DFT results

r2SCAN+U gives ZnFeSi4O10 [P4/ncc] a formation energy of -2.69 eV per atom.
r2SCAN meta-GGA gives TaMnB [P-62m] a formation energy of -0.57 eV per atom.
WC gives LaCuAuGe2 [I-4m2] a formation energy of -0.62 eV per atom.
In experiments on CuS (hexagonal, P63/mmc), the formation enthalpy is -53 kJ/mol. r2SCAN+rVV10 predicts that CuS [P-3m1] has a formation energy of -0.29 eV per atom.
r2SCAN+rVV10 predicts that Cs3AuHCl [P21/m] has a formation energy of -0.92 eV per atom.
r2SCAN meta-GGA gives rhodium(III) sulfate [R-3] a formation energy of -1.20 eV per atom.
optB88-vdW gives LuIrSi3 [I4mm] (remark: doubtful: it includes the strain energy of another functional's geometry) a formation energy of -0.61 eV per atom.
PET-OMat-S (machine-learned potential) predicts that Sc3Ir2Sn3 [P-62m] has a formation energy of -0.77 eV per atom.
r2SCAN+rVV10 gives C13H11Cl2NO4 [P-1] a formation energy of -0.29 eV per atom.
BEEF-vdW predicts that Al2TaC2 [C2/c] has a formation energy of 0.03 eV per atom.
r2SCAN meta-GGA gives AgNiPd2O6 [C2/m] a formation energy of -0.57 eV per atom.
r2SCAN meta-GGA gives BaIr2O5 [Cmcm] a formation energy of -1.44 eV per atom.
r2SCAN meta-GGA predicts that Gd2IrO6 [P212121] has a formation energy of -2.46 eV per atom.
r2SCAN+rVV10 predicts that Cs2AsS5 [P-1] has a formation energy of -0.77 eV per atom.
vdW-DF3-opt2 predicts that CaScCu2Ge2 [P-3m1] has a formation energy of -0.61 eV per atom.
r2SCAN+rVV10 gives C4H4N6S2 [C2/c] a formation energy of 0.07 eV per atom.
SevenNet-l3i5 (machine-learned potential) predicts that HfTi3Ru2Pt2Sb4 [C2] has a formation energy of -0.75 eV per atom.
r2SCAN meta-GGA gives La8Ir5Pt [I-4] a formation energy of -0.84 eV per atom.
r2SCAN meta-GGA gives Ru2TiNiAl4 [P4mm] a formation energy of -0.65 eV per atom.
r2SCAN+rVV10 predicts that Zn2Sc2O5 [R3m] has a formation energy of -2.81 eV per atom.
HSE06 hybrid DFT gives Nb5Se4 [I4/m] a formation energy of -0.85 eV per atom.
r2SCAN+U predicts that RbCeTa2O7 [P4/mmm] has a formation energy of -3.28 eV per atom.
r2SCAN+rVV10 predicts that MnSn2SbSe5 [Cmc21] has a formation energy of -0.46 eV per atom.
optB88-vdW predicts that Cd4S2SeTe [Cm] has a formation energy of -0.61 eV per atom.
r2SCAN+rVV10 gives NaPuCl6 [P-31m] a formation energy of -1.81 eV per atom.
r2SCAN+rVV10 predicts that C18H15ClN2 [P-1] has a formation energy of -0.02 eV per atom.
r2SCAN meta-GGA predicts that Hf2Ru5SiB2 [P4/mbm] has a formation energy of -0.80 eV per atom.
PET-MAD-S 1.6 (machine-learned potential) predicts that Na2HgF4 [C2/m] has a formation energy of -2.36 eV per atom.
r2SCAN+rVV10 predicts that strontium monofluoride [P4/nmm] has a formation energy of -3.17 eV per atom.
r2SCAN meta-GGA gives Pd2AgAu5 [Pbam] a formation energy of -0.10 eV per atom.
DFT (PBEsol) predicts that ZnAl2GeN4 [Pm] has a formation energy of -0.84 eV per atom.
r2SCAN meta-GGA gives Y3HfN4 [C2/m] a formation energy of -1.98 eV per atom.